{"compound": "Hg5MgSSe5", "space_group": "Cm", "method": "GGA-PBEsol", "DOS near EF (about ±0.4 eV) [states/eV per atom]": 0.102}
{"compound": "Ga4N3As", "space_group": "Pmn2_1", "system": "neutral V_N (site 2 of 3), 32-atom host supercell", "method": "r²SCAN", "DOS near EF (about ±0.4 eV) [states/eV per atom]": 0.127}
{"compound": "A15 IrCr3", "system": "Pt_Ir, substitution level 1/8", "method": "GGA-PBEsol", "DOS near EF (about ±0.4 eV) [states/eV per atom]": 1.353}
{"compound": "Sr2Zn4InAl3 intermetallic", "space_group": "P-4m2", "system": "neutral V_Al (4-fold site), 30-atom host supercell", "method": "BEEF-vdW", "DOS near EF (about ±0.4 eV) [states/eV per atom]": 0.435}
{"compound": "Ti2Sn intermetallic", "space_group": "P6_3/mmc", "system": "Si_Ti (11-fold site), substitution level 1/24", "method": "r²SCAN", "DOS near EF (about ±0.4 eV) [states/eV per atom]": 0.814}
{"compound": "YSc2Pd4In intermetallic", "space_group": "R-3m", "system": "neutral Y_In, 32-atom host supercell", "method": "rev-vdW-DF2", "DOS near EF (about ±0.4 eV) [states/eV per atom]": 0.618}
{"compound": "TiHfCSi", "space_group": "Pm", "method": "GGA-PBEsol", "DOS near EF (about ±0.4 eV) [states/eV per atom]": 0.414}
{"compound": "Ga4As3N", "space_group": "Pm-3m", "method": "SCAN+rVV10", "DOS near EF (about ±0.4 eV) [states/eV per atom]": 0.482}
{"compound": "vanadium nitride V8N", "space_group": "P4_2/mnm", "method": "GAM", "DOS near EF (about ±0.4 eV) [states/eV per atom]": 1.106}
{"compound": "zirconium indium nitride Zr3InN2", "space_group": "P6_3/mmc", "method": "GGA-PBEsol", "DOS near EF (about ±0.4 eV) [states/eV per atom]": 0.481}
{"compound": "Fe6TiGe4Si2", "space_group": "P6/mmm", "system": "under uniaxial strain of +1.5% in the [1-100] direction", "method": "HSE", "remark": "doubtful: the run may have ended in a false, metastable or unconverged electronic or spin state", "DOS near EF (about ±0.4 eV) [states/eV per atom]": 0.314, "maximum local spin moment [μB]": 2.691}
{"compound": "hafnium zirconium ruthenium antimonide HfZrRu2Sb2", "space_group": "P-4m2", "method": "vdW-DF2", "DOS near EF (about ±0.4 eV) [states/eV per atom]": 1.131, "max. Γ phonon freq. (computed cell) [cm⁻¹]": 176.3, "enthalpy of mixing ΔH_mix from the F-43m end members HfRuSb and ZrRuSb [meV atom⁻¹]": -0.746}